Crystal	Symmetry	Case	Method	Mean-field Néel temperature T_N from energy mapping [K]
AgFeO2	Pna2_1	transition: Néel	r2SCAN+U fit to orders, mean field	1088